Simulation summary

compound	space group	case	functional	remark	result
amorphous Al59Si24Li17 oxide	-	-	r²SCAN+rVV10	a learned potential made the glass	constant-volume specific heat (harmonic approximation, 100 K) 0.263 J g⁻¹ K⁻¹; constant-volume specific heat (harmonic approximation, 150 K) 0.444 J g⁻¹ K⁻¹; constant-volume specific heat (harmonic approximation, 200 K) 0.599 J g⁻¹ K⁻¹; constant-volume specific heat (harmonic approximation, 250 K) 0.726 J g⁻¹ K⁻¹; constant-volume specific heat (harmonic approximation, 300 K) 0.829 J g⁻¹ K⁻¹; constant-volume specific heat (harmonic approximation, 400 K) 0.975 J g⁻¹ K⁻¹
In (001) deposited on NbAs (001), coincidence cell 2	-	-	r²SCAN+rVV10	-	minimum atom–atom distance between film and substrate 2.83 Å
CaPt3Si2	C2/m	-	DFT-r2SCAN	-	N(E_F) 0.28 per eV per atom
Hf3Co8Au	P3m1	-	DFT-r2SCAN	-	formation enthalpy -0.24 eV/atom
Fe2Pd6Au	C2/m	-	r²SCAN+SOC	-	μ_orb of Au (spins ∥ b) 0.025 μ_B
Sr8In2Sn	Immm	-	DFT-r2SCAN	-	worst-axis ρ_0λ 127 ×10⁻¹⁶ Ω m²; spin polarization of the current 33 %
BaMgSb2	I4/mmm	121Sb Mössbauer spectrum	r²SCAN+rVV10	-	average isomer shift relative to InSb -0.15 mm/s
Zr4SbAsP2	P-6m2	-	DFT-r2SCAN	-	d_NN(Zr–P) 2.59 Å; d_NN(Zr–As) 2.80 Å; d_NN(Zr–Sb) 2.95 Å